DFT results

Q: What does r²SCAN give for AgGa₄Zn (No. 13)?
A: The colour CIELAB (L*) is 92, the colour CIELAB (a*) is 0.00, the colour CIELAB (b*) is -1 and the colour CIELAB (C*) is 1.

Q: What does HSE06 give for DyLiO₂ (No. 14)?
A: The electronic permittivity is 3.33, the refractive index is 1.83, the birefringence is 0.026, the reflectance below the gap is 0.085 and the electronic polarisability is 5.40 Å³ per formula unit.